First-principles data

## MnFe in P4/mmm
LDA, by a search for non-collinear orders results
net moment μ_net with unconstrained spin directions: 1.33 μB per formula unit